Calculated properties

Task: estimate the hybrid DFT (HSE06) result for Sr2RuGa (R3m, No. 160) ((0001) in-plane biaxial strain of -1.5%).
Answer: theoretical band gap Eg 0.00 eV

Q: What does hybrid DFT (HSE06) give for Ni3PdSe8 (C2/m, No. 12)?
A: The theoretical band gap Eg is 0.00 eV.

Task: estimate the DFT (r2SCAN) result for Cd3Lu4Ga (P4/mmm).
Answer: theoretical band gap Eg 0.00 eV

Task: estimate the hybrid DFT (HSE06) result for KBaSb (P-62m).
Answer: theoretical band gap Eg 1.21 eV

Q: What does r2SCAN+rVV10 give for Pb23CoSn8Te32 (Cm, No. 8)?
A: The theoretical band gap Eg is 0.14 eV.

Task: estimate the AM05 result for AlBN2 (Pmc21).
Answer: theoretical band gap Eg 4.08 eV

Task: estimate the r2SCAN+rVV10 result for calcium nitride chloride (R-3m, No. 166).
Answer: theoretical band gap Eg 2.65 eV

Task: estimate the TM result for LiLa2AuO2Se2 (P-4m2, No. 115) ((001) biaxial strain, ε∥ = +2.4%, ε⊥ = 0).
Answer: theoretical band gap Eg 1.31 eV

Q: What does hybrid DFT (HSE06) give for Na2CeSbSe4 (P2/m, No. 10)?
A: The theoretical band gap Eg is 1.59 eV.

Q: What does DFT (LDA) give for Ga4InAs5 (I-4m2, No. 119)?
A: The theoretical band gap Eg is 0.00 eV.
In the lab, Ga0.8In0.2As (alloy, F-43m) shows a band gap of 1.13 eV (film, 300 K, direct; epitaxial single crystal on (100) GaAs, n = 1e17-1e18 cm-3, electroreflectance).

Q: What does hybrid DFT (HSE06) give for Li2PaBr6 (P-31m, No. 162)?
A: The theoretical band gap Eg is 3.33 eV.

Task: estimate the hybrid DFT (HSE06) result for a random substitutional alloy of Zr0.111Hf0.889Se2 (P-3m1, No. 164).
Answer: theoretical band gap Eg 1.12 eV

Q: What does vdW-DF give for Tl4Se5Te (I4/m, No. 87) (P = 2 GPa)?
A: The theoretical band gap Eg is 0.00 eV.

Q: What does hybrid DFT (HSE06) give for Y5O4F7 (C2, No. 5)?
A: The theoretical band gap Eg is 7.00 eV.

Q: What does hybrid DFT (HSE06) give for LiTaSeS (P63mc)?
A: The theoretical band gap Eg is 1.06 eV.

Task: estimate the r2SCAN+rVV10 result for Fr3Rb5H8 (R-3m, No. 166).
Answer: theoretical band gap Eg 2.33 eV